Simulation summary

Q: What does r2SCAN give for Eu5Pb3 in I4/mcm?
A: The density is 8.51 g/cm^3.
When it is measured, the density is 8.35 g/cm³ (W5Si3 type).

Q: What does r2SCAN+rVV10 give for Si₀.₅₉Al₀.₂Li₀.₁₂Y₀.₀₉O₁.₆₇₅ glass (remark: a learned potential made the glass)?
A: The density is 2.690 g/cm^3, the modulus of elasticity is 79.982 GPa, the average cation CN is 4.254, the mean nearest-neighbour bond distance is 1.798 Å and the ΔE_f is -3.052 eV atom⁻¹.

Task: estimate the r2SCAN+rVV10 result for BiSbSe4 in C2/m.
Answer: density 6.47 g/cm^3, energy relative to competing phases 11 meV atom⁻¹ and cohesive energy E_c 2.98 eV atom⁻¹

Task: estimate the r2SCAN result for hexagonal Si₃As₂O₉ in P6̄2c.
Answer: density 2.83 g/cm^3, energy relative to competing phases 58 meV atom⁻¹ and cohesive energy E_c 5.57 eV atom⁻¹